crystal & symmetry & case & method & remark & result \\
\hline
ScHfSb & P4/nmm & - & r2SCAN & - & nearest neighbours (Sc–Sb) 2.95 Å; nearest neighbours (Hf–Hf) 2.97 Å \\
In1 Li4 Sc3 Te8 & C2/m, #12 & - & PBEsol & - & volume 25.0 Å³/atom \\
Ge1 Pd5 Si1 & P4/mmm, #123 & - & r2SCAN & - & states at the Fermi level 0.15 per eV per atom \\
K2ZnSb(SH)S3 & P-1 & N on S's site, site 2i at 0.01 0.8 0.29 & DD-RSH-CAM & - & transition level above valence band (+3/+2) 0.28 eV; transition level below conduction band (+3/+2) 4.32 eV; transition level above valence band (0/-1) 2.11 eV; transition level below conduction band (0/-1) 2.50 eV \\
Ca1 Ga3 Mg1 & I-4m2, #119 & - & PBEsol & - & calculated band gap 0.00 eV \\
chalcopyrite CuInTe₂ & - & Mo dopant on an In site (Mo_In), 1 out of 8 & r2SCAN & - & lattice constant a 6.213 Å; lattice constant c 12.42 Å; mean distance from the doped site to its 4 nearest neighbours 2.653 Å; change in volume per atom -1.224 % \\
amorphous Al₀.₇₈Ta₀.₁₄Zr₀.₀₈O₁.₆₈ & - & - & r2SCAN+rVV10 & a learned potential made the glass & harmonic heat capacity (100 K) 0.176 J/(g K); harmonic heat capacity (150 K) 0.297 J/(g K); harmonic heat capacity (200 K) 0.402 J/(g K); harmonic heat capacity (250 K) 0.487 J/(g K); harmonic heat capacity (300 K) 0.554 J/(g K); harmonic heat capacity (400 K) 0.646 J/(g K) \\
Ca2ZnP2 & Cmc21 & - & r2SCAN & signs depend on the cell's orientation & Pockels coefficient (r23) 1.10 pm/V; Pockels coefficient (r51) -0.35 pm/V; Pockels coefficient (r33) 0.25 pm/V; Pockels coefficient (r13) 0.13 pm/V; Pockels coefficient (r42) 0.10 pm/V \\